Computed values

NiRhF₆ (space group R3̄) / r2SCAN+U shifted to the HSE06 gap / long-wavelength limit of the optical refractive index n∞ 1.86 / electronic contribution to the dielectric constant 3.46 / optical constant n at 589 nm 2.08 / long-wavelength Δn 0.050 / refractive-index anisotropy at 589 nm 0.157 / direct absorption onset at α = 1 μm⁻¹ 2.21 eV
Rb₂HfI₂Cl₄ (space group I4/mmm) / r2SCAN shifted to the HSE06 gap + SOC / long-wavelength limit of the optical refractive index n∞ 1.86 / electronic contribution to the dielectric constant 3.45 / optical constant n at 589 nm 1.91 / long-wavelength Δn 0.091 / refractive-index anisotropy at 589 nm 0.116 / Abbe value 20
C₁₂H₁₄N₁₀O (space group P1̄) / r2SCAN+rVV10 shifted to the HSE06 gap / long-wavelength limit of the optical refractive index n∞ 1.80 / electronic contribution to the dielectric constant 3.23 / optical constant n at 589 nm 1.85 / long-wavelength Δn 0.339 / refractive-index anisotropy at 589 nm 0.377 / Abbe value 21
C₈H₂₀Br₂CoO₆ (space group P1̄) / r2SCAN+rVV10 shifted to the HSE06 gap / long-wavelength limit of the optical refractive index n∞ 1.57 / electronic contribution to the dielectric constant 2.46 / optical constant n at 589 nm 1.58 / long-wavelength Δn 0.041 / refractive-index anisotropy at 589 nm 0.044 / Abbe value 70
MnIn3Cl5 (space group I4/mcm) / r2SCAN+U+rVV10 shifted to the HSE06 gap / long-wavelength limit of the optical refractive index n∞ 2.22 / electronic contribution to the dielectric constant 4.91 / optical constant n at 589 nm 2.38 / long-wavelength Δn 0.123 / refractive-index anisotropy at 589 nm 0.207 / direct absorption onset at α = 1 μm⁻¹ 2.52 eV
CsScP₂Se₃S₄ (space group C2) / r2SCAN+rVV10 shifted to the HSE06 gap / long-wavelength limit of the optical refractive index n∞ 2.29 / electronic contribution to the dielectric constant 5.25 / optical constant n at 589 nm 2.44 / long-wavelength Δn 0.155 / refractive-index anisotropy at 589 nm 0.234 / direct absorption onset at α = 1 μm⁻¹ 2.79 eV
NaLiTi3O7 (space group Fmmm) / r2SCAN shifted to the HSE06 gap / long-wavelength limit of the optical refractive index n∞ 2.12 / electronic contribution to the dielectric constant 4.49 / optical constant n at 589 nm 2.19 / long-wavelength Δn 0.030 / refractive-index anisotropy at 589 nm 0.035 / Abbe value 23
RbKSn₂Bi₂ (space group P3m1) / r2SCAN shifted to the HSE06 gap + SOC / long-wavelength limit of the optical refractive index n∞ 4.35 / electronic contribution to the dielectric constant 19.0 / optical constant n at 589 nm 3.80 / long-wavelength Δn 0.917 / refractive-index anisotropy at 589 nm 1.146 / direct absorption onset at α = 1 μm⁻¹ 0.22 eV